Calculated properties

compound, space group, system, method, remark, result
Ba4In2Te2S5, P4/mbm, "In 3d core level, reference: indium, in space group 139", r2SCAN, -, binding energy from the valence band top 443.92 eV; binding energy shift 0.02 eV; initial state part of the shift -0.84 eV; screening part of the shift 0.87 eV
RbScHgBr6, P312, "neutral H interstitial, 27-atom cell, from the pure elements", AM05, doubtful: it includes the strain energy of another functional's geometry, formation energy 1.35 eV
Al₄Ta₂Zr(101) surface, "I4/mmm, #139", slab thickness = 12.6 Å, PBEsol, -, surface energy 2.10 J/m2
SnMgBi₂O₆, "R3, #146", -, r2SCAN, -, bulk over shear modulus 2.12; longitudinal sound speed 4.30 km/s; transverse sound speed 2.31 km/s; mean sound speed 2.58 km/s; Debye temperature 324 K; minimum lattice thermal conductivity 0.88 W/(m K)
Bi₂Ge₃O₉, "P6₃/m, #176", substitutional nitrogen on the oxygen site, "r2SCAN, against HSE06's band edges", -, "defect's donor level, below the conduction-band bottom 4.38 eV; defect's deepest level, from the nearer band edge 1.61 eV; dopant acceptor level above the valence-band top 1.61 eV"
Pd₃K₂S₄(001) surface, "Fddd, #70", "K termination above 2 S, from the bulk band edges", r2SCAN, -, surface ionization energy 3.98 eV
MoCr2Ge, Ama2, -3% biaxial strain in the (010) plane, r2SCAN, -, lattice constant a 4.519 Å; lattice constant b 6.832 Å; lattice constant c 6.470 Å; density 9.065 g/cm³; mean distance to the nearest neighbour 2.367 Å; shortest distance from Mo to its first shell of neighbours 2.343 Å
crystalline Zr₃MoN₄ on a ZrO₂ substrate, -, -, r2SCAN with HSE06 band edges, a learned potential made the glass; doubtful, hole barrier 4.268 eV